Calculated properties

Cu₂Pd₃Se₈ in C2/m / DFT-r2SCAN / energy above the convex hull 114 meV per atom / cohesive energy 3.27 eV per atom / electronic density of states at the Fermi level N(EF) 0.64 per eV per atom / unrenormalised electronic heat capacity coefficient 19.6 mJ/(mol K²) / volumetric mass density 6.57 g/cm3
InSbTe₂ in P2₁/m / r2SCAN+rVV10 / energy above the convex hull 108 meV per atom / cohesive energy 2.79 eV per atom / electronic density of states at the Fermi level N(EF) 0.14 per eV per atom / unrenormalised electronic heat capacity coefficient 1.28 mJ/(mol K²) / volumetric mass density 6.52 g/cm3 / formation energy with SOC -0.177 eV per atom
YRh₂Bi in P4/mmm / DFT-r2SCAN / energy above the convex hull 104 meV per atom / cohesive energy 4.88 eV per atom / electronic density of states at the Fermi level N(EF) 0.61 per eV per atom / unrenormalised electronic heat capacity coefficient 5.80 mJ/(mol K²) / volumetric mass density 10.83 g/cm3 / formation energy with SOC -0.507 eV per atom
NaTlF₄ in P3₁21 / DFT-r2SCAN / Cv (T = 50 K) 31.2 J/(mol K) / Cv (T = 100 K) 73.8 J/(mol K) / Cv (T = 200 K) 117.6 J/(mol K) / Cv (T = 298 K) 133.2 J/(mol K) / Cv (T = 600 K) 145.2 J/(mol K) / Cv (T = 1000 K) 148.2 J/(mol K)
Ag2CdSiSe3S in Cm / r2SCAN+rVV10 / vibrational entropy at 50 K 71.2 J/(mol K) / vibrational entropy at 100 K 144.8 J/(mol K) / vibrational entropy at 200 K 251.2 J/(mol K) / vibrational entropy at 298 K 322.4 J/(mol K) / vibrational entropy at 600 K 456.8 J/(mol K) / vibrational entropy at 1000 K 556.8 J/(mol K)
NbW in Cmmm / PBEsol+DMFT / electronic specific heat coefficient 2.894 mJ/(mol K²)
Ba₂CoNi₄Ge₄ in C2/m / DFT-r2SCAN / energy above the convex hull 43 meV per atom / cohesive energy 4.34 eV per atom / electronic density of states at the Fermi level N(EF) 0.58 per eV per atom / unrenormalised electronic heat capacity coefficient 15.1 mJ/(mol K²) / volumetric mass density 6.71 g/cm3
amorphous Ag23Sb23Se27Te27 / r2SCAN+rVV10 (remark: a learned potential made the glass) / S_vib(300 K) 5.86 k_B per atom / phonon zero-point energy 18.5 meV per atom
LaRu₂Al₅ in Immm / DFT-r2SCAN / energy above the convex hull 111 meV per atom / cohesive energy 4.89 eV per atom / electronic density of states at the Fermi level N(EF) 0.49 per eV per atom / unrenormalised electronic heat capacity coefficient 9.20 mJ/(mol K²) / volumetric mass density 5.42 g/cm3
MnTi₅Se₁₀ in P1̄ / DFT-r2SCAN / energy above the convex hull 3 meV per atom / cohesive energy 4.53 eV per atom / electronic density of states at the Fermi level N(EF) 0.36 per eV per atom / unrenormalised electronic heat capacity coefficient 13.6 mJ/(mol K²) / volumetric mass density 5.16 g/cm3
tungsten trioxide (WO3) in P2₁/c / DFT-r2SCAN / Cv (T = 50 K) 10.8 J/(mol K) / Cv (T = 100 K) 30.4 J/(mol K) / Cv (T = 200 K) 57.6 J/(mol K) / Cv (T = 298 K) 72.4 J/(mol K) / Cv (T = 600 K) 90.0 J/(mol K) / Cv (T = 1000 K) 96.0 J/(mol K); vs lab value: WO3 (α): heat capacity 72.8 J/(mol K) (298 K)
BaNdV₂O₅ in P4/mmm / PBEsol+DMFT / electronic specific heat coefficient 50.940 mJ/(mol K²)
CaRu₂Sb₂ in I4/mmm / DFT-r2SCAN / energy above the convex hull 80 meV per atom / cohesive energy 4.40 eV per atom / electronic density of states at the Fermi level N(EF) 0.32 per eV per atom / unrenormalised electronic heat capacity coefficient 3.80 mJ/(mol K²) / volumetric mass density 7.43 g/cm3 / formation energy with SOC -0.446 eV per atom
L12 erbium trialuminide (ErAl3) / DFT-r2SCAN / energy above the convex hull 0.0 meV per atom / electronic density of states at the Fermi level N(EF) 0.27 per eV per atom / unrenormalised electronic heat capacity coefficient 2.60 mJ/(mol K²) / volumetric mass density 5.54 g/cm3; vs lab value: density 5.498 g/cm³ (X-ray density)
PtCuSb₂ in P3̄m1 / PET-OMAD-S (machine-learned potential) / lowest q = 0 optical phonon frequency ν_opt (minus sign if imaginary) 71.99 1/cm / directionally averaged linear coefficient of thermal expansion (CTE) at room temperature 13.73 ppm/K / basal-plane linear expansion coefficient α⊥ at room temperature 18.31 ppm/K / linear thermal expansivity along c at room temperature 4.560 ppm/K / thermodynamic Grüneisen parameter γth at room temperature 2.021 / heat capacity at room temperature under constant pressure 99.40 J/(mol K)
CaNiCuZn in R3m / DFT-r2SCAN / energy above the convex hull 32 meV per atom / cohesive energy 3.21 eV per atom / electronic density of states at the Fermi level N(EF) 0.48 per eV per atom / unrenormalised electronic heat capacity coefficient 4.48 mJ/(mol K²) / volumetric mass density 5.19 g/cm3
Ta₂V₃C₄ in C2/m / DFT-r2SCAN / energy above the convex hull 88 meV per atom / cohesive energy 7.30 eV per atom / electronic density of states at the Fermi level N(EF) 0.41 per eV per atom / unrenormalised electronic heat capacity coefficient 8.64 mJ/(mol K²) / volumetric mass density 9.76 g/cm3 / formation energy with SOC -0.594 eV per atom
La₃Pt₄As₂ in C2/m / DFT-r2SCAN / energy above the convex hull 40 meV per atom / cohesive energy 5.81 eV per atom / electronic density of states at the Fermi level N(EF) 0.34 per eV per atom / unrenormalised electronic heat capacity coefficient 7.20 mJ/(mol K²) / volumetric mass density 10.95 g/cm3 / formation energy with SOC -1.310 eV per atom
Ra₂MnCmO₆ in Fm3̄m / r2SCAN+U / energy above the convex hull 64 meV per atom / electronic density of states at the Fermi level N(EF) 0.25 per eV per atom / unrenormalised electronic heat capacity coefficient 0.71 ×10⁻⁴ k_B/K per atom / volumetric mass density 9.58 g/cm3 / total magnetic moment 9 μB per formula unit / formation energy with SOC -2.748 eV per atom
Ba₂CuTaO₆ in Fm3̄m / DFT-r2SCAN / vibrational entropy at 50 K 15 J/(mol K) / vibrational entropy at 100 K 59 J/(mol K) / vibrational entropy at 200 K 152 J/(mol K) / vibrational entropy at 298 K 228 J/(mol K) / vibrational entropy at 600 K 384 J/(mol K) / vibrational entropy at 1000 K 507 J/(mol K)
Zr₅VC₂N₄ in P6̄m2 / PBEsol+DMFT / electronic specific heat coefficient 6.80 mJ/(mol K²)
SrCuAuP in P4/nmm / DFT-r2SCAN / energy above the convex hull 96 meV per atom / cohesive energy 3.82 eV per atom / electronic density of states at the Fermi level N(EF) 0.38 per eV per atom / unrenormalised electronic heat capacity coefficient 3.60 mJ/(mol K²) / volumetric mass density 7.65 g/cm3 / formation energy with SOC -0.690 eV per atom
V2WMo in Fm-3m / PBEsol+DMFT / electronic specific heat coefficient 7.092 mJ/(mol K²)
CoBe₅ in F4̄3m / DFT-r2SCAN / energy above the convex hull 10 meV per atom / cohesive energy 4.10 eV per atom / electronic density of states at the Fermi level N(EF) 0.42 per eV per atom / unrenormalised electronic heat capacity coefficient 6.00 mJ/(mol K²) / volumetric mass density 3.61 g/cm3; vs lab value: CoBe5 (phase not stated): density 3.446 g/cm³ (X-ray density)
Lu3Sc4MgIr8 in Pm-3m / r2SCAN, harmonic / r2SCAN first phonon gap ω_top/ω_bottom (no gap = 1) 1.25 / r2SCAN ZPE 29.6 meV per atom / harmonic vibrational entropy at 298 K from r2SCAN 555 J/(mol K)
SrGeN2 in C2/c / DFT-r2SCAN / Cv (T = 50 K) 14.4 J/(mol K) / Cv (T = 100 K) 35.2 J/(mol K) / Cv (T = 200 K) 61.2 J/(mol K) / Cv (T = 298 K) 76.0 J/(mol K) / Cv (T = 600 K) 92.0 J/(mol K) / Cv (T = 1000 K) 96.8 J/(mol K)
TaMo₂ in P4/nmm / PBEsol+DMFT / electronic specific heat coefficient 2.940 mJ/(mol K²)
Mg₄AuSn₃ in P4/mmm / DFT-r2SCAN / energy above the convex hull 116 meV per atom / cohesive energy 2.71 eV per atom / electronic density of states at the Fermi level N(EF) 0.35 per eV per atom / unrenormalised electronic heat capacity coefficient 6.48 mJ/(mol K²) / volumetric mass density 6.14 g/cm3 / formation energy with SOC -0.209 eV per atom
Hf₂Zr₃TiN₆ in C2/m / DFT-r2SCAN / energy above the convex hull 57 meV per atom / cohesive energy 7.17 eV per atom / electronic density of states at the Fermi level N(EF) 0.34 per eV per atom / unrenormalised electronic heat capacity coefficient 9.7 mJ/(mol K²) / volumetric mass density 9.16 g/cm3 / formation energy with SOC -1.904 eV per atom
α-Bi(SeO₃)Cl / DFT-r2SCAN / vibrational entropy at 50 K 24.6 J/(mol K) / vibrational entropy at 100 K 63.6 J/(mol K) / vibrational entropy at 200 K 126.0 J/(mol K) / vibrational entropy at 298 K 171.6 J/(mol K) / vibrational entropy at 600 K 264.6 J/(mol K) / vibrational entropy at 1000 K 338.4 J/(mol K)
Ag₃Co₂Br₈ in C2/m / r2SCAN+U+rVV10 / energy above the convex hull 57 meV per atom / electronic density of states at the Fermi level N(EF) 0.57 per eV per atom / unrenormalised electronic heat capacity coefficient 17.4 mJ/(mol K²) / volumetric mass density 5.19 g/cm3
Hf4TaNb3N4 in I4mm / PBEsol+DMFT / electronic specific heat coefficient 15.07 mJ/(mol K²)